Computed values

| Compound | Symmetry | Case | Functional | Average volume per atom [Å^3/atom] |
|---|---|---|---|---|
| InGaPAs | Pmn21 | +1% biaxial strain in the (001) plane | PET-MAD-S 1.6+D3(BJ) (machine-learned potential) | 24.1 |